DFT results

orthorhombic intermetallic Tc₂Rh [Cmcm, No. 63]
functional: DFT (r2SCAN)
volume: 14.0 Å³/atom

monoclinic manganese aluminum carbide (MnAl₂C₂) [P2/c, No. 13]
functional: DFT (r2SCAN)
volume: 11.4 Å³/atom

tetragonal scandium aluminum nitride (Sc₂AlN₃) [I4/mmm, No. 139], uniaxial strain ε = +4.5% along [001]
functional: DFT (LDA)
calculated direct band gap: 0.317 eV

rhombohedral radium actinium bismuth oxide (Ra₂AcBiO₆) [R-3, No. 148]
functional: r2SCANh
volume: 18.1 Å³/atom

cubic V [Im-3m, No. 229], pressurized to 16 GPa
functional: DFT (PBEsol)
calculated band gap: 0.00 eV
measured: V (Im-3m) at ambient pressure: band gap = 0 eV (a metal, no gap)

orthorhombic intermetallic DyPdSn [Pnma, No. 62]
functional: PBEsol, harmonic
ω_max (PBEsol phonons): 202 1/cm
most negative phonon frequency (PBEsol, 0 if no imaginary modes): 0 1/cm
softest optical mode frequency at q = 0 in GGA-PBEsol (negative if unstable): 55 1/cm
phonon band centre of the Sn sublattice (DFT-PBEsol): 133 1/cm
single-axis r.m.s. vibration amplitude of tin at 298 K calculated with the PBEsol functional: 0.088 Å
single-axis r.m.s. vibration amplitude of tin at 0 K calculated with the PBEsol functional: 0.0369 Å

tetragonal B₂SbAs [P-4m2, No. 115]
functional: GW (G0W0@PBE)
calculated direct band gap: 1.361 eV

rhombohedral SbAsO₃ [R3m, No. 160]
functional: hybrid DFT (HSE06)
calculated band gap: 4.41 eV

BaAl4S7 [Fmm2]
functional: r2SCANh
calculated minimum direct band gap: 3.89 eV
density: 2.85 g/cm3
energy relative to competing phases: 9 meV/atom

BaTiF6 [R-3m]
functional: the Bethe-Salpeter equation (on r2SCAN's bands)
S1 exciton binding energy (BSE): 3.124 eV
splitting between the lowest singlet and the lowest bright exciton: 668 meV
energy difference ΔE between the first non-dark singlet state and the lowest singlet state: 460 meV
total oscillator strength per unit volume of the lowest-energy bright exciton: 0.33 per nm³
f_osc (first bright exciton, optimal polarization): 0.5 per nm³
singlet–triplet energy gap ΔEST: 201.4 meV

tetragonal cerium iridium boride (CeIr₂B₂) [I4/mmm, No. 139], (001)-oriented surface
functional: learned potential, on a structure that it relaxed and DFT didn't
ΔE_N* (MLFF energy and relaxation, not DFT-relaxed): -2.58 eV
ΔE_O* (MLFF energy and relaxation, not DFT-relaxed): -2.82 eV
ΔE_N* − ΔE_O* (ML potential, geometry relaxed by the same potential and not by DFT): 0.24 eV

monoclinic scandium rhodium palladium hydride (ScRhPd₂H₂) [C2, No. 5]
functional: phonons alone in r2SCAN, at 300 K
electron mean free path λ at room temperature (r2SCAN): 12.6 nm

Ti₂Nd₂O₇ pyrochlore, (331)-oriented surface, differently terminated
functional: DFT (r2SCAN)
surface energy per unit area: 1.16 J m-2

magnesium oxide (MgO), (110) thin film, thickness ~12 Å, Zn replacing the outermost Mg atoms
functional: TPSS
calculated direct band gap: 1.531 eV

CaCo3V4O12 [R-3]
functional: r2SCAN+U
band-edge d-orbital character (lesser of donor at the valence edge and acceptor at the conduction edge): 5 %

monoclinic rubidium sodium gold arsenide (Rb₂NaAu₃As₂) [P2₁/m, No. 11]
functional: r2SCAN+rVV10
volume: 26.7 Å³/atom